- NbGa26As27 [F-43m]: r2SCAN total magnetic moment 0.00 μB per formula unit
- FePaF6 [#71]: r2SCAN+U total magnetic moment 5.00 μB per formula unit